tetragonal In2PdTi (space group No. 123) was studied in r2SCAN, where its elastic modulus c11 equals 159 GPa, its elastic modulus c12 equals 74.7 GPa, its elastic modulus c13 equals 95.2 GPa, its elastic modulus c33 equals 131 GPa, its elastic modulus c44 equals 76.1 GPa and its elastic modulus c66 equals 54.8 GPa. SrCo2(AsO4)2 (space group P-1) was studied in r2SCAN+U, where its elastic modulus c11 equals 164 GPa, its elastic modulus c12 equals 60.1 GPa, its elastic modulus c13 equals 64.0 GPa, its elastic modulus c22 equals 73.5 GPa, its elastic modulus c23 equals 53.9 GPa and its elastic modulus c33 equals 125 GPa. Within r2SCAN, double perovskite MgO6Sr2U is found to have an elastic modulus c46 of 1.7 GPa. monoclinic Fe2TaTe3 (space group No. 11) was studied in r2SCAN+rVV10, where its elastic modulus c44 equals 37.0 GPa, its elastic modulus c55 equals 23.3 GPa, its elastic modulus c66 equals 17.1 GPa, its elastic modulus c15 equals 4.9 GPa, its elastic modulus c25 equals 5.2 GPa and its elastic modulus c35 equals 25.1 GPa. Within r2SCAN, orthorhombic Mg5Tl2 (space group No. 72) is found to have an elastic modulus c44 of 23.1 GPa, an elastic modulus c55 of 27.9 GPa and an elastic modulus c66 of 12.3 GPa. Within r2SCAN, monoclinic Ge3NiSc2 (space group No. 8) is found to have an elastic modulus c11 of 172 GPa, an elastic modulus c12 of 87.8 GPa, an elastic modulus c13 of 49.3 GPa, an elastic modulus c22 of 176 GPa, an elastic modulus c23 of 78.3 GPa and an elastic modulus c33 of 171 GPa. Within r2SCAN+U, orthorhombic O5UV (space group No. 57) is found to have an elastic modulus c11 of 351 GPa, an elastic modulus c12 of 46.9 GPa, an elastic modulus c13 of 46.1 GPa, an elastic modulus c22 of 305 GPa, an elastic modulus c23 of 153 GPa and an elastic modulus c33 of 327 GPa. triclinic N4O8Zr7 (space group No. 2) was studied in r2SCAN, where its elastic modulus c45 equals -17.5 GPa, its elastic modulus c46 equals 2.9 GPa and its elastic modulus c56 equals 1.8 GPa. Within r2SCAN, SiO2 (space group C222) is found to have an elastic modulus c11 of 64.5 GPa, an elastic modulus c12 of 32.9 GPa, an elastic modulus c13 of -11.5 GPa, an elastic modulus c22 of 83.9 GPa, an elastic modulus c23 of -21.2 GPa and an elastic modulus c33 of 53.7 GPa. Within r2SCAN, monoclinic InPt4Rh (space group No. 12) is found to have an elastic modulus c46 of -13.2 GPa. orthorhombic IrTaY (space group No. 74) was studied in r2SCAN, where its elastic modulus c11 equals 241 GPa, its elastic modulus c12 equals 94.2 GPa, its elastic modulus c13 equals 160 GPa, its elastic modulus c22 equals 299 GPa, its elastic modulus c23 equals 102 GPa and its elastic modulus c33 equals 272 GPa. rhombohedral MnTe2Zn (space group No. 160) was studied in r2SCAN+rVV10, where its elastic modulus c11 equals 71.8 GPa, its elastic modulus c12 equals 33.1 GPa, its elastic modulus c13 equals 32.2 GPa, its elastic modulus c33 equals 82.0 GPa, its elastic modulus c44 equals 14.4 GPa and its elastic modulus c14 equals -5.4 GPa. Within r2SCAN, monoclinic Ge2O6Sn (space group No. 15) is found to have an elastic modulus c44 of 41.8 GPa, an elastic modulus c55 of 48.0 GPa, an elastic modulus c66 of 65.7 GPa, an elastic modulus c15 of 0.5 GPa, an elastic modulus c25 of -3.0 GPa and an elastic modulus c35 of -3.6 GPa. Within r2SCAN+U and HSE06, BaSr2Mn2Si4O14 (space group C2) is found to have an elastic modulus c44 of 57.7 GPa, an elastic modulus c55 of 59.5 GPa, an elastic modulus c66 of 15.8 GPa, an elastic modulus c15 of -2.9 GPa, an elastic modulus c25 of -5.8 GPa and an elastic modulus c35 of -1.0 GPa. NaSn (space group I41/acd) was studied in r2SCAN, where its elastic modulus c11 equals 32.9 GPa, its elastic modulus c12 equals 10.4 GPa, its elastic modulus c13 equals 13.5 GPa, its elastic modulus c33 equals 33.4 GPa, its elastic modulus c44 equals 14.1 GPa and its elastic modulus c66 equals 11.7 GPa. Within r2SCAN, monoclinic IrSnTi (space group No. 8) is found to have an elastic modulus c46 of 0.9 GPa. Within r2SCAN, monoclinic MoN6Sc5 (space group No. 12) is found to have an elastic modulus c46 of 8.3 GPa. Within r2SCAN, Ca2Pt3AgAl4 (space group P-4m2) is found to have an elastic modulus c11 of 125 GPa, an elastic modulus c12 of 76.0 GPa, an elastic modulus c13 of 103 GPa, an elastic modulus c33 of 134 GPa, an elastic modulus c44 of 32.5 GPa and an elastic modulus c66 of 23.1 GPa. Within r2SCAN+rVV10, trigonal S2Sr3Te (space group No. 164) is found to have an elastic modulus c11 of 85.3 GPa, an elastic modulus c12 of 24.1 GPa, an elastic modulus c13 of 32.0 GPa, an elastic modulus c33 of 77.5 GPa, an elastic modulus c44 of 39.7 GPa and an elastic modulus c14 of 10.7 GPa. tetragonal potassium peroxochromate (space group No. 121) was studied in r2SCAN, where its elastic modulus c11 equals 90.1 GPa, its elastic modulus c12 equals 27.6 GPa, its elastic modulus c13 equals 19.2 GPa, its elastic modulus c33 equals 60.7 GPa, its elastic modulus c44 equals 15.9 GPa and its elastic modulus c66 equals 17.2 GPa. Within r2SCAN, tetragonal AsNb2Ta (space group No. 82) is found to have an elastic modulus c16 of 5.6 GPa. Within r2SCAN+rVV10, triclinic C20H12N2O4Pb (space group No. 2) is found to have an elastic modulus c45 of 1.4 GPa, an elastic modulus c46 of 1.3 GPa and an elastic modulus c56 of 0.5 GPa. Within r2SCAN+rVV10, Cd4Te2SeS (space group I-42m) is found to have an elastic modulus c11 of 61.3 GPa, an elastic modulus c12 of 44.5 GPa, an elastic modulus c13 of 43.9 GPa, an elastic modulus c33 of 58.7 GPa, an elastic modulus c44 of 19.3 GPa and an elastic modulus c66 of 21.5 GPa. Within r2SCAN, monoclinic stannous tungstate (space group No. 14) is found to have an elastic modulus c11 of 73.1 GPa, an elastic modulus c12 of 37.0 GPa, an elastic modulus c13 of 36.4 GPa, an elastic modulus c22 of 125 GPa, an elastic modulus c23 of 35.2 GPa and an elastic modulus c33 of 134 GPa.